First-principles data

crystal & space group & case & functional & depth of the valence band maximum below the vacuum level in semilocal DFT [eV] & semilocal electron affinity χ = E$_{vac}$ − E$_C$ [eV] \\
\hline
(20$\bar{1}$) Ta$_2$SiO$_7$ surface & C2 & atoms: as cut & r2SCAN+rVV10 & 7.20 & 3.66 \\
(100) GaAgGeS$_4$ surface & I$\bar{4}$ & - & r2SCAN+rVV10 & 6.89 & 4.58 \\
(110) IrZrSb surface & F$\bar{4}$3m & - & r2SCAN+rVV10 & 4.44 & 2.75 \\
(112) β-CrHgO$_4$ surface & - & - & r2SCAN+rVV10 & 7.13 & 5.41 \\
(0001) HgCa$_2$Br$_6$ surface & R$\bar{3}$ & against: CdTe & r2SCAN+rVV10 & 7.54 & 4.84 \\
TlIF6 & R-3 & (11-20) surface, atoms: as cut, against: CdTe & r2SCAN+rVV10 & 7.89 & 4.09 \\
(0001) BiCl$_3$ surface & R$\bar{3}$ & - & r2SCAN+rVV10 & 7.82 & 4.35 \\
CdI2-type MgI2 & P-3m1 & (0001) surface & r2SCAN+rVV10 & 6.47 & 2.43 \\
TlScO2 & R-3m & (10-11) surface & r²SCAN & 4.68 & 3.59 \\
(010) Cd$_2$GeO$_4$ surface & Pna2$_1$ & - & r2SCAN+rVV10 & 7.76 & 6.35 \\
(0001) trigonal YOF surface & - & - & r2SCAN+rVV10 & 6.82 & 1.35 \\
(211) Cd$_2$Sb$_2$O$_7$ surface & Fd$\bar{3}$m & against: water & r2SCAN+rVV10 & 7.15 & 5.79 \\
(0001) YSbO$_3$ surface & R$\bar{3}$ & - & r2SCAN+rVV10 & 5.68 & 2.07 \\
(102) defect chalcopyrite Ga$_2$ZnSe$_4$ surface & - & - & r2SCAN+rVV10 & 6.25 & 4.19 \\
BeGa2Se4 & I-4 & (100) surface & r²SCAN & 6.59 & 4.25 \\
(0001) SnHfGeS$_6$ surface & P312 & - & r2SCAN+rVV10 & 6.78 & 5.94 \\
(001) TaAg$_2$KS$_4$ surface & I$\bar{4}$2m & - & r2SCAN+rVV10 & 6.20 & 3.96 \\